Computed values

formula	symmetry	system	theory	remark	result
Sr3P4	Fdd2	-	HSE06 with spin–orbit coupling	-	undoped conductivity over relaxation time (a, 900 K) 0.0012 ×10¹⁸ per Ω m s; undoped conductivity over relaxation time (b, 900 K) 0.0015 ×10¹⁸ per Ω m s; undoped conductivity over relaxation time (c, 900 K) 0.0014 ×10¹⁸ per Ω m s
Al₃AcSrO₇	No. 35	neutral O vacancy defect, under O-rich growth conditions, 2a site at x = 0, y = 0, z = 0.66	r²SCAN	-	unrelaxed formation energy 6.87 eV; change of net moment 0.0 μB
WTeO₆	No. 65	-	PBE0@PBE	-	theoretical smallest direct gap 3.572 eV
I41md NbP(001) on P21 HfZrO4(001) [ferroelectric hafnia (100)]	-	-	r2SCAN+rVV10	-	shortest distance across 2.01 Å; interface dipole -0.08 eV
W₈Sn₅O₂₂	No. 176	W vacancy defect, 12i site at (0.06, 0.22, 0.56), under the growth conditions most favorable for the defect	r2SCAN with HSE06 band edges	further charges may be stable	formation energy with Fermi level at valence band top (charge +4) 3.01 eV; formation energy with Fermi level at valence band top (charge +3) 3.47 eV; formation energy with Fermi level at valence band top (charge +2) 3.64 eV; formation energy with Fermi level at valence band top (charge +1) 4.57 eV; formation energy with Fermi level at valence band top (charge 0) 5.14 eV; formation energy with Fermi level at valence band top (charge -1) 6.37 eV
C₆H₅BrN₂	No. 14	-	HSE	-	theoretical band gap 2.67 eV
BaS₂O₆	No. 205	-	HSE	-	volume 15.7 Å³ per atom
CdMgSe₂	No. 156	Se vacancy defect, 1a site (0, 0, 0.63), most favorable growth conditions for the defect	r2SCAN+rVV10 with HSE06 band edges	-	formation energy with Fermi level at valence band top (charge +2) -0.75 eV; formation energy with Fermi level at valence band top (charge +1) 0.77 eV; formation energy with Fermi level at valence band top (charge 0) 1.31 eV; formation energy with Fermi level at valence band top (charge -1) 4.07 eV; formation energy with Fermi level at valence band top (charge -2) 6.80 eV
Ca₃Ge₂Si₂	No. 12	-	r²SCAN	-	states at the Fermi level per eV per atom of its element (Ca 3d) 0.21; states at the Fermi level per eV per atom of its element (Ge 4s) 0.013; states at the Fermi level per eV per atom of its element (Ge 4p) 0.19; states at the Fermi level per eV per atom of its element (Si 3p) 0.25
YCsTeSe	No. 160	-	r2SCAN+rVV10	-	nearest neighbours (Y–Se) 2.91 Å; nearest neighbours (Y–Te) 3.08 Å; nearest neighbours (Cs–Se) 3.66 Å
CeAlB₂O₆	No. 148	-	r2SCAN+U	-	electron effective mass 6.70 electron masses
Zn₇MgO₈	No. 8	Co-on-Mg substitution	r2SCAN with HSE06 band edges	-	unpaired electrons (charge +2) 5; unpaired electrons (charge +1) 4; unpaired electrons (charge 0) 3